rev-vdW-DF2 predicts that tetragonal SnGeSe2 (No. 99) has a unit cell volume of 103.5 Å³ and a number of formula units Z of 1.

r²SCAN gives orthorhombic Cd2ZnS3 (No. 44) a unit cell volume of 279.4 Å³ and a number of formula units Z of 2.

MACE-MPA-0 (machine-learned potential) gives orthorhombic SrPbHf2S4O2 (No. 44) a unit cell volume (Z = 2) of 411.0 Å³ and a volume per atom of 20.55 Å³.

GGA-PBEsol predicts that InHgGaF6 (P312) has a unit cell volume (Z = 1) of 153.3 Å³.